Crystal, Space group, Functional, Result
Zn8P2SeS3Br2, "P-4, tetragonal", DFT-HSE06, unit cell volume 354.2 Å³; number of formula units Z 1
Nb6InSn, "Pm-3, cubic", DFT-PBE, unit cell volume (8 atoms) 151.1 Å³
NaZnHBr2, "Pmmm, orthorhombic", MACE-MPA-0 (machine-learned potential), unit cell volume 101.7 Å³; number of atoms in the cell 5
C12H15F3N4O2Sn, "P-1, triclinic", r2SCAN+rVV10, unit cell volume 679.3 Å³; number of atoms in the cell 74; volume per atom 9.180 Å³
BaIn2, "Imma, orthorhombic", DFT-r2SCAN, unit cell volume (Z = 4) 391.3 Å³
Fe8Ga, "I4/mmm, tetragonal", r2SCAN+rVV10, unit cell volume (18 atoms) 212.8 Å³; volume per atom 11.82 Å³
BaSnHf2O6, "Pmm2, orthorhombic", DFT-r2SCAN, unit cell volume 143.0 Å³; number of formula units Z 1
Zn5Se2Te3, "Cm, monoclinic", DFT-r2SCAN, unit cell volume 522.2 Å³; number of atoms in the cell 20
V3S4 (trivanadium tetrasulfide), "P63/m, hexagonal", WC, unit cell volume (14 atoms) 226.6 Å³
GaAlN2, P3m1, RPBE, unit cell volume 45.65 Å³; number of formula units Z 1
CuInSnSe4, "I-4, tetragonal", DFT-r2SCAN, unit cell volume 379.0 Å³; number of formula units Z 2
Gd(NO3)(OH)2, P21, optB88-vdW, unit cell volume 181.4 Å³; number of formula units Z 2